First-principles data

We ran HSE06 hybrid DFT on a random solid solution of SrZr₀.₁₂₅Sn₀.₈₇₅O₃ in Pnma, No. 62 and found that its calculated electronic band gap Eg with SOC included is 4.16 eV and its calculated smallest direct gap is 4.32 eV.